We ran RPBE on Ba3O9SnTi2 (space group Cmmm) and found that its conventional cell volume (30 atoms) is 419.8 Å³. When Al3Cu2Ni (space group Imma) is calculated with DFT (r2SCAN), the unit cell volume is 347.1 Å³ and the number of formula units Z is 4. We ran DFT (r2SCAN) on IrNi3Si4Y2 (space group P-4m2) and found that its volume of the conventional unit cell (Z = 1) is 150.0 Å³. We ran DFT-PBEsol on Ge2Mn3SiZr3 (space group P-62m) and found that its unit-cell volume (Z = 1) is 140.5 Å³.